Formula & Symmetry & System & Method & γ [mJ/(mol K²)] \\
\hline
SrRhNiGa₂ & I-4m2, tetragonal & - & PBEsol+DMFT & 3.870 \\
V₂Fe₃Sn₃ & Pmmm, orthorhombic & - & PBEsol+DMFT & 127.44 \\
Zr2Fe2RhPdAl2 & P-4m2 & on the lattice of Ti2Fe2RhPdAl2 & PBEsol+DMFT & 11.568 \\
LiIrNiGa & Imm2 & - & PBEsol+DMFT & 4.080 \\
Ru₆CoCu & Pm-3, cubic & on the lattice of Ru6CoAg & PBEsol+DMFT & 58.168 \\
CuAgIrBr₆ & R3, rhombohedral & +1.2% biaxial strain in the (0001) plane & PBEsol+DMFT & 29.115 \\
VPt8 & - & (110) film, about 12 Å thick, with Ni for the outermost Pt & PBEsol+DMFT & 37.620 \\
FeMn₃Ni₃ & R3m, rhombohedral & - & PBEsol+DMFT & 39.067 \\